- potassium sodium mercury fluoride (K3NaHg2F9) (space group P-3m1, No. 164): DFT-r2SCAN sizes of spin moments (with spin-orbit coupling, Hg) 0.18 μB, net spin moment (with spin-orbit coupling) 0.97 μB per formula unit
- CsNpGe2Br8 (space group R-3): r2SCAN+rVV10 sizes of spin moments (with spin-orbit coupling, Np) 3.61 μB, net spin moment (with spin-orbit coupling) 3.88 μB per formula unit
- Sn2MnSbTe5 (space group Cmc21, No. 36): r2SCAN+rVV10 sizes of spin moments (with spin-orbit coupling, Mn) 3.88 μB
- Sr2PdCmO6 (space group P21/c, No. 14): DFT-r2SCAN sizes of spin moments (with spin-orbit coupling, Cm) 5.31 μB, net spin moment (with spin-orbit coupling) 5.83 μB per formula unit
- Na4PuO4(OH)3·2H2O (space group P-1, No. 2): r2SCAN+U sizes of spin moments (with spin-orbit coupling, Pu) 0.93 μB, net spin moment (with spin-orbit coupling) 0.94 μB per formula unit
- strontium ruthenium tantalum oxide (Sr2RuTaO6) (space group C2/m, No. 12): DFT-r2SCAN sizes of spin moments (with spin-orbit coupling, Ru) 0.60 μB, net spin moment (with spin-orbit coupling) 0.99 μB per formula unit
- K2PuO2Cl4 (space group C2/m): r2SCAN+U sizes of spin moments (with spin-orbit coupling, Pu) 1.50 μB, net spin moment (with spin-orbit coupling) 1.87 μB per formula unit
- Pd-Pt-Cu compound Pd3Pt2Cu (space group P4/mmm, No. 123): DFT-r2SCAN sizes of spin moments (with spin-orbit coupling, Pt) 0.15 μB, net spin moment (with spin-orbit coupling) 0.64 μB per formula unit
- yttrium neptunium oxide (YNp2O6) (space group P-3m1, No. 164): DFT-r2SCAN sizes of spin moments (with spin-orbit coupling, Np) 2.07 μB, net spin moment (with spin-orbit coupling) 4.77 μB per formula unit
- Co-Pd-Au compound CoPd4Au (space group Pmmm, No. 47): DFT-r2SCAN sizes of spin moments (with spin-orbit coupling, Co) 2.34 μB, net spin moment (with spin-orbit coupling) 3.01 μB per formula unit
- TlCaMnCl6 (space group P-3): r2SCAN+U+rVV10 sizes of spin moments (with spin-orbit coupling, Mn) 4.37 μB
- Pu2NBr3 (space group C2/m, No. 12): r2SCAN+rVV10 sizes of spin moments (with spin-orbit coupling, N) 0.18 μB, net spin moment (with spin-orbit coupling) 9.71 μB per formula unit
- Mn2Pd5Sn (space group Pbam): DFT-r2SCAN sizes of spin moments (with spin-orbit coupling, Mn) 4.24 μB
- Bi3GdO4Cl4 (space group Pmm2, No. 25): r2SCAN+rVV10 sizes of spin moments (with spin-orbit coupling, Gd) 6.85 μB
- BaCuCm2O5 (space group P4/mbm): DFT-r2SCAN sizes of spin moments (with spin-orbit coupling, Cu) 0.59 μB, sizes of spin moments (with spin-orbit coupling, Cm) 6.13 μB